tetragonal ZrHf3O8 (space group P-42m), biaxially strained by +1% in the (001) plane by PBEsol => mean electronic relative permittivity 5.263, long-wavelength refractive index (mean over directions) 2.294, birefringence (extraordinary less ordinary index) -0.131
rock-salt PbTe (space group Fm-3m), +1% biaxial strain in the (001) plane by PBEsol (remark: doubtful) => mean electronic relative permittivity 29.34, long-wavelength refractive index (mean over directions) 5.417; vs observed: unstrained PbTe (Fm-3m): refractive index = 5.48 (at 18520 nm); unstrained PbTe (rock-salt, Fm-3m): electronic permittivity = 32.6